samarium(III) phosphate (P6_422, no. 181) was studied in r²SCAN, where its isochoric specific heat capacity (298 K) equals 0.409 J g⁻¹ K⁻¹.
Within r²SCAN, nordenskiöldine (CaSn(BO3)2) is found to have an isochoric specific heat capacity (298 K) of 0.567 J g⁻¹ K⁻¹.
Cs3 Mn1 O3 (P-1, no. 2) was studied in r²SCAN+U, where its isochoric specific heat capacity (298 K) equals 0.310 J g⁻¹ K⁻¹.
O6 Pb1 Ra1 Si2 (Cmcm, no. 63) was studied in r²SCAN, where its isochoric specific heat capacity (298 K) equals 0.303 J g⁻¹ K⁻¹.
ZnGaAsS (R3m) was studied in r²SCAN, where its isochoric specific heat capacity (298 K) equals 0.378 J g⁻¹ K⁻¹.
Na5Co2S4Br (I4mm) was studied in r²SCAN, where its isochoric specific heat capacity (298 K) equals 0.634 J g⁻¹ K⁻¹.
Within r²SCAN+rVV10, Cs6 Ga1 K3 Sb4 (P6_3/mmc, no. 194) is found to have an isochoric specific heat capacity (298 K) of 0.234 J g⁻¹ K⁻¹.
layered LiRhO2 was studied in r²SCAN, where its isochoric specific heat capacity (298 K) equals 0.541 J g⁻¹ K⁻¹.